r²SCAN+rVV10 shifted to the HSE06 gap run on BaTaSbS₆ (space group #149) finished: calculated onset above band gap = 0.15 eV, onset of direct absorption at 10 per μm = 1.90 eV, direct absorption at 589 nm = 17 per μm, efficiency of an ideal solar cell 0.5 μm thick by direct absorption = 23.4 %